First-principles data

We ran hybrid DFT (HSE06) on a PrCrTeO6(10-10) slab (P-31c) (top layer Cr (out of CrTe), then half a plane of O, half a plane of O, Te (out of CrTe) and Pr2O4, from the bulk band edges) (remark: 4f levels left out) and found that its surface ionization potential (IP) is 6.72 eV.